{"formula": "MgRhIr2", "sg": "Imm2", "xc": "r2SCAN", "field gradient Vzz (Mg) [×10²¹ V/m²]": 1.68, "field gradient's asymmetry (Mg)": 0.73, "quadrupole coupling size (Mg) [MHz]": 8.07, "highest NQR line (Mg) [MHz]": 2.23}
{"formula": "Y-Pt-Cu compound YPtCu4", "sg": "F-43m", "xc": "r2SCAN", "field gradient Vzz (Y) [×10²¹ V/m²]": 0.00, "field gradient Vzz (Pt) [×10²¹ V/m²]": 0.00, "field gradient Vzz (Cu) [×10²¹ V/m²]": -2.39, "field gradient's asymmetry (Cu)": 0.00, "quadrupole coupling size (Cu) [MHz]": 12.7, "highest NQR line (Cu) [MHz]": 6.35}
{"formula": "Na2Ag2ThSe4 (sodium silver thorium selenide)", "sg": "C2/m", "xc": "r2SCAN+rVV10", "field gradient Vzz (Th) [×10²¹ V/m²]": 17.1, "field gradient's asymmetry (Th)": 0.22, "quadrupole coupling size (Th) [MHz]": 1283, "highest NQR line (Th) [MHz]": 381}
{"formula": "C28H28Cl6Fe2N4O2S2", "sg": "P-1", "xc": "r2SCAN+rVV10", "field gradient Vzz (S) [×10²¹ V/m²]": 20.2, "field gradient's asymmetry (S)": 0.81, "quadrupole coupling size (S) [MHz]": 34.0, "highest NQR line (S) [MHz]": 18.8}
{"formula": "TlBiGeS3", "sg": "P21/m", "xc": "r2SCAN+rVV10", "field gradient Vzz (Ge) [×10²¹ V/m²]": -7.98, "field gradient's asymmetry (Ge)": 0.07, "quadrupole coupling size (Ge) [MHz]": 37.8, "highest NQR line (Ge) [MHz]": 6.30}
{"formula": "SrMgAsH", "sg": "P4/nmm", "xc": "r2SCAN", "field gradient Vzz (Sr) [×10²¹ V/m²]": 3.35, "field gradient's asymmetry (Sr)": 0.00, "quadrupole coupling size (Sr) [MHz]": 24.7, "highest NQR line (Sr) [MHz]": 4.12, "field gradient Vzz (Mg) [×10²¹ V/m²]": 0.21, "field gradient's asymmetry (Mg)": 0.00}
{"formula": "Y-Ni-Cu-Al compound YNiCuAl", "sg": "R3m", "xc": "r2SCAN", "field gradient Vzz (Y) [×10²¹ V/m²]": -6.04, "field gradient's asymmetry (Y)": 0.00, "field gradient Vzz (Ni) [×10²¹ V/m²]": 5.48, "field gradient's asymmetry (Ni)": 0.00, "quadrupole coupling size (Ni) [MHz]": 21.5, "highest NQR line (Ni) [MHz]": 10.7}
{"formula": "CaTi2Sb2O", "sg": "P4/mmm", "xc": "r2SCAN", "field gradient Vzz (O) [×10²¹ V/m²]": -1.06, "field gradient's asymmetry (O)": 0.10, "quadrupole coupling size (O) [MHz]": 0.654, "highest NQR line (O) [MHz]": 0.196}
{"formula": "La-Co-Pd-Pt compound La6CoPdPt2", "sg": "R3", "xc": "r2SCAN", "field gradient Vzz (Co) [×10²¹ V/m²]": -2.51, "field gradient's asymmetry (Co)": 0.00, "quadrupole coupling size (Co) [MHz]": 25.5, "highest NQR line (Co) [MHz]": 5.47, "field gradient Vzz (Pd) [×10²¹ V/m²]": -6.56, "field gradient's asymmetry (Pd)": 0.00}
{"formula": "Y2Al3Sn4", "sg": "Cmce", "xc": "r2SCAN", "field gradient Vzz (Y) [×10²¹ V/m²]": -2.56, "field gradient's asymmetry (Y)": 0.43}
{"formula": "Ca2PbSe3 (calcium lead selenide)", "sg": "Immm", "xc": "r2SCAN+rVV10", "field gradient Vzz (Ca) [×10²¹ V/m²]": 0.31, "field gradient's asymmetry (Ca)": 0.44, "quadrupole coupling size (Ca) [MHz]": 0.303, "highest NQR line (Ca) [MHz]": 0.064, "field gradient Vzz (Pb) [×10²¹ V/m²]": -8.97, "field gradient's asymmetry (Pb)": 0.02}
{"formula": "RbKSn2Br6 (rubidium potassium tin bromide)", "sg": "R3", "xc": "r2SCAN+rVV10", "field gradient Vzz (Rb) [×10²¹ V/m²]": 2.58, "field gradient's asymmetry (Rb)": 0.00, "quadrupole coupling size (Rb) [MHz]": 8.33, "highest NQR line (Rb) [MHz]": 4.17, "field gradient Vzz (K) [×10²¹ V/m²]": 0.95, "field gradient's asymmetry (K)": 0.00}
{"formula": "MnIn2AlS6 (manganese indium aluminum sulfide)", "sg": "C2/c", "xc": "r2SCAN", "field gradient Vzz (Mn) [×10²¹ V/m²]": 0.67, "field gradient's asymmetry (Mn)": 0.97, "quadrupole coupling size (Mn) [MHz]": 5.32, "highest NQR line (Mn) [MHz]": 1.42, "field gradient Vzz (In) [×10²¹ V/m²]": -6.34, "field gradient's asymmetry (In)": 0.82}
{"formula": "RbPu3I8 (rubidium plutonium iodide)", "sg": "R-3m", "xc": "r2SCAN+rVV10", "field gradient Vzz (Rb) [×10²¹ V/m²]": 1.43, "field gradient's asymmetry (Rb)": 0.00, "quadrupole coupling size (Rb) [MHz]": 4.60, "highest NQR line (Rb) [MHz]": 2.30}
{"formula": "Sr8Rh3NbO16", "sg": "I-42m", "xc": "r2SCAN", "field gradient Vzz (Nb) [×10²¹ V/m²]": 3.12, "field gradient's asymmetry (Nb)": 0.00, "quadrupole coupling size (Nb) [MHz]": 24.1, "highest NQR line (Nb) [MHz]": 4.02}
{"formula": "KNbS2 (potassium niobium sulfide)", "sg": "P63/mmc", "xc": "r2SCAN", "field gradient Vzz (K) [×10²¹ V/m²]": -5.03, "field gradient's asymmetry (K)": 0.00, "quadrupole coupling size (K) [MHz]": 7.33, "highest NQR line (K) [MHz]": 3.67, "field gradient Vzz (Nb) [×10²¹ V/m²]": -4.08, "field gradient's asymmetry (Nb)": 0.00}
{"formula": "PtCu2Sn8", "sg": "C2/m", "xc": "r2SCAN", "field gradient Vzz (Cu) [×10²¹ V/m²]": 1.46, "quadrupole coupling size (Cu) [MHz]": 7.74, "highest NQR line (Cu) [MHz]": 3.90}
{"formula": "BaMnN2 (barium manganese nitride)", "sg": "Cmce", "xc": "r2SCAN", "field gradient Vzz (Ba) [×10²¹ V/m²]": -12.7, "field gradient's asymmetry (Ba)": 0.97, "quadrupole coupling size (Ba) [MHz]": 72.7, "highest NQR line (Ba) [MHz]": 41.6, "field gradient Vzz (Mn) [×10²¹ V/m²]": 1.08, "field gradient's asymmetry (Mn)": 0.66}
{"formula": "RbTl2PbBr5 (rubidium thallium lead bromide)", "sg": "Immm", "xc": "r2SCAN+rVV10", "field gradient Vzz (Rb) [×10²¹ V/m²]": 1.05, "field gradient's asymmetry (Rb)": 0.92, "quadrupole coupling size (Rb) [MHz]": 3.38, "highest NQR line (Rb) [MHz]": 1.91, "field gradient Vzz (Tl) [×10²¹ V/m²]": -11.1, "field gradient's asymmetry (Tl)": 0.83}
{"formula": "MgTi2CoIr2Ga2", "sg": "P-4m2", "xc": "r2SCAN", "field gradient Vzz (Mg) [×10²¹ V/m²]": 0.26, "field gradient's asymmetry (Mg)": 0.00, "quadrupole coupling size (Mg) [MHz]": 1.23, "highest NQR line (Mg) [MHz]": 0.369, "field gradient Vzz (Ti) [×10²¹ V/m²]": -0.95, "field gradient's asymmetry (Ti)": 0.73}
{"formula": "Sr-Mg-Zn-Sn compound Sr2MgZn3Sn4", "sg": "P-4m2", "xc": "r2SCAN", "field gradient Vzz (Sr) [×10²¹ V/m²]": 2.07, "field gradient's asymmetry (Sr)": 0.39, "quadrupole coupling size (Sr) [MHz]": 15.3, "highest NQR line (Sr) [MHz]": 2.52, "field gradient Vzz (Mg) [×10²¹ V/m²]": -0.86, "field gradient's asymmetry (Mg)": 0.00}
{"formula": "Sr2PdAg3", "sg": "Pmm2", "xc": "r2SCAN", "field gradient Vzz (Pd) [×10²¹ V/m²]": 4.66, "field gradient's asymmetry (Pd)": 0.08, "quadrupole coupling size (Pd) [MHz]": 74.3, "highest NQR line (Pd) [MHz]": 22.3}
{"formula": "Yb6RuO12", "sg": "R-3", "xc": "r2SCAN", "field gradient Vzz (Ru) [×10²¹ V/m²]": 4.71, "field gradient's asymmetry (Ru)": 0.00, "quadrupole coupling size (Ru) [MHz]": 52.3, "highest NQR line (Ru) [MHz]": 15.7}
{"formula": "Sr2PaScAs4", "sg": "P2/m", "xc": "r2SCAN+rVV10", "field gradient Vzz (Sc) [×10²¹ V/m²]": 0.35, "field gradient's asymmetry (Sc)": 0.66, "quadrupole coupling size (Sc) [MHz]": 1.85, "highest NQR line (Sc) [MHz]": 0.379}
{"formula": "RbAuBr3 (rubidium gold bromide)", "sg": "C2/m", "xc": "r2SCAN+rVV10", "field gradient Vzz (Rb) [×10²¹ V/m²]": -0.93, "field gradient's asymmetry (Rb)": 0.98, "quadrupole coupling size (Rb) [MHz]": 3.01, "highest NQR line (Rb) [MHz]": 1.73}
{"formula": "Np3Si2 (neptunium silicide)", "sg": "P4/mbm", "xc": "r2SCAN", "field gradient Vzz (Si) [×10²¹ V/m²]": 2.54, "field gradient's asymmetry (Si)": 0.19}
{"formula": "ZrRhAg2", "sg": "I4/mmm", "xc": "r2SCAN", "field gradient Vzz (Ag) [×10²¹ V/m²]": -2.05, "field gradient's asymmetry (Ag)": 0.00}
{"formula": "CaScAu2Si2", "sg": "P-6m2", "xc": "r2SCAN", "field gradient Vzz (Ca) [×10²¹ V/m²]": -0.02, "field gradient Vzz (Sc) [×10²¹ V/m²]": 0.48, "field gradient's asymmetry (Sc)": 0.00, "quadrupole coupling size (Sc) [MHz]": 2.58, "highest NQR line (Sc) [MHz]": 0.552, "field gradient Vzz (Si) [×10²¹ V/m²]": 3.69}
{"formula": "MgPt2Zn6", "sg": "C2/m", "xc": "r2SCAN", "field gradient Vzz (Mg) [×10²¹ V/m²]": 2.07, "field gradient's asymmetry (Mg)": 0.03, "quadrupole coupling size (Mg) [MHz]": 9.94, "highest NQR line (Mg) [MHz]": 2.98}
{"formula": "Ba-Sn-Bi compound Ba4Sn9Bi3", "sg": "P63/mmc", "xc": "r2SCAN", "field gradient Vzz (Bi) [×10²¹ V/m²]": 64.6, "field gradient's asymmetry (Bi)": 0.37, "quadrupole coupling size (Bi) [MHz]": 659, "highest NQR line (Bi) [MHz]": 109}
{"formula": "Y-Ru-In compound YRuIn", "sg": "P-62m", "xc": "r2SCAN", "field gradient Vzz (Y) [×10²¹ V/m²]": 2.36, "field gradient's asymmetry (Y)": 0.52, "field gradient Vzz (In) [×10²¹ V/m²]": -2.54, "field gradient's asymmetry (In)": 0.45, "quadrupole coupling size (In) [MHz]": 47.5, "highest NQR line (In) [MHz]": 7.78}
{"formula": "La-Ru-In compound La2RuIn", "sg": "Amm2", "xc": "r2SCAN", "field gradient Vzz (Ru) [×10²¹ V/m²]": -8.39, "field gradient's asymmetry (Ru)": 0.78, "quadrupole coupling size (Ru) [MHz]": 93.3, "highest NQR line (Ru) [MHz]": 25.6, "field gradient Vzz (In) [×10²¹ V/m²]": 15.1, "field gradient's asymmetry (In)": 0.39}